formula; space group; theory; result
SrCaAsBr; P4/mmm; PBE; unit cell volume (Z = 1) 120.2 Å³
KBiHgSe3; Cmcm, No. 63; r2SCAN+rVV10; "unit cell volume 689.8 Å³; number of formula units Z 4"
Nb2Se5; I4/mmm, No. 139; SevenNet-l3i5 (machine-learned potential); "cell volume 596.5 Å³; number of atoms in the cell 14"
NbSn2S2Se4; P3m1; rev-vdW-DF2; "cell volume 206.4 Å³; number of formula units Z 1"
K3CuGe4; Pmmn, No. 59; r²SCAN; unit cell volume (Z = 2) 466.7 Å³
Ir2MoGa; I4/mmm, No. 139; r²SCAN; "volume of the unit cell 116.6 Å³; number of formula units Z 2"
GaAlBAs2P; P21; PET-OMat-S+D3(BJ) (machine-learned potential); "unit cell volume 223.4 Å³; number of formula units Z 2; volume per atom 18.61 Å³"
Zr4MoC4; I4/m, No. 87; PET-OMat-S (machine-learned potential); "cell volume 245.7 Å³; number of atoms in the cell 18"
SrAgCrTe3; P21/m; PBEsol; "unit cell volume 311.8 Å³; number of formula units Z 2; volume per atom 25.98 Å³"
PbMn4Se2Te3; I-4m2; PBEsol; "cell volume (Z = 2) 599.0 Å³; volume per atom 29.95 Å³"
CaAl2Si2-type BaCd2As2; -; PBEsol; "volume of the unit cell 134.0 Å³; number of atoms in the cell 5"
MgTaPt2; P4/mmm, No. 123; PET-OMAD-S (machine-learned potential); "volume of the unit cell 62.82 Å³; number of atoms in the cell 4"
Ta2P; P-62m, No. 189; revTPSS; "unit-cell volume 137.9 Å³; number of atoms in the cell 9; volume per atom 15.32 Å³"
GaAl3PAs3; Cm, No. 8; HSE12s; "unit-cell volume 355.7 Å³; number of atoms in the cell 16"
L10 NiPd; P4/mmm, No. 123; r²SCAN; "unit cell volume 25.80 Å³; number of formula units Z 1"
RbNaSe; P4/nmm, No. 129; PET-OMAD-S (machine-learned potential); "conventional cell volume 182.6 Å³; number of atoms in the cell 6"